| compound | space group | case | functional | remark | CBM depth below vacuum [eV] | measured |
|---|---|---|---|---|---|---|
| rhombohedral LaCuO3(10-14) slab | - | O-terminated, with LaCuO beneath, from the bulk band edges | r2SCAN meta-GGA | - | 5.66 | - |
| CsCl-type BaSe(211) slab | - | terminated by a half-occupied layer of BaSe, with BaSe beneath, from the bulk band edges | r2SCAN+rVV10 | - | 2.47 | BaSe (cubic, Fm-3m): surface electron affinity 0.95 eV (298 K) |
| sigma-Ni2P2O7(010) slab | P2_1/c | 4.9 Å slab | BEEF-vdW | not the ground state | 6.37 | - |
| Ba2YInSe5(100) slab | Cmc2_1 | Ba2YInSe5-terminated, with Ba2YInSe5 beneath, from the bulk band edges | r2SCAN+rVV10 | - | 3.52 | - |
| B7N4P3 | Cm | two-dimensional crystal, 2-layer stack | HSE06+D3 | doubtful | 2.99 | - |
| CaPb2Te3 | - | (010) film, about 10 Å thick, with Ba for the outermost Ca | DFT (PBEsol) | - | 3.16 | - |
| Ag2B2Se3S | C2 | (001) surface, ending in Ag over Se, from the bulk band edges | HSE06 hybrid DFT | - | 2.74 | - |
| MgSn2O3(001) slab | Pnma | O-terminated, with Sn beneath, from the bulk band edges | r2SCAN meta-GGA | - | 3.58 | - |